First-principles data

orthorhombic ErIrGe [Pnma]
functional: r²SCAN
density: 13.15 g/cc
energy relative to competing phases: -39 meV atom⁻¹
electronic density of states at the Fermi level N(EF): 0.30 per eV per atom

orthorhombic CuSbS [Pnma]
functional: r2SCAN+rVV10
density: 5.44 g/cc
energy relative to competing phases: 49 meV atom⁻¹
cohesive energy: 3.53 eV/atom

glassy (Al2O3)0.149(TiO2)0.092(TeO2)0.759
functional: r2SCAN+rVV10
remark: a learned potential made the glass
density: 4.759 g/cc
E-modulus: 55.387 GPa
mean cation coordination number: 4.124
average bond length: 1.897 Å
formation energy per atom (E_form): -1.751 eV/atom

orthorhombic Sr3TaSb3O [Pnma]
functional: r2SCAN+rVV10
density: 5.31 g/cc
energy relative to competing phases: 60 meV atom⁻¹
cohesive energy: 4.59 eV/atom

orthorhombic HfCo3 [Cmcm]
functional: r²SCAN
density: 11.38 g/cc
energy relative to competing phases: 151 meV atom⁻¹
cohesive energy: 5.23 eV/atom
electronic density of states at the Fermi level N(EF): 0.66 per eV per atom

ZnMnGeO4 [Pnma]
functional: r2SCAN+U+rVV10
density: 5.24 g/cc
energy relative to competing phases: 32 meV atom⁻¹

orthorhombic ordered Ti0.75Zr0.25C [Cmmm]
functional: r²SCAN
density: 5.369 g/cc
average nearest-neighbor distance ⟨dNN⟩: 2.194 Å
unit-cell parameter a: 6.275 Å
cell length b: 8.871 Å
c-axis lattice parameter: 3.143 Å
average distance from the Zr site to its 6 nearest neighbors: 2.269 Å

rhombohedral ordered Sn0.5Ge0.5Te [R-3m]
functional: r²SCAN
density: 5.82 g/cc
energy relative to competing phases: 45 meV atom⁻¹
cohesive energy: 3.03 eV/atom
electronic density of states at the Fermi level N(EF): 0.08 per eV per atom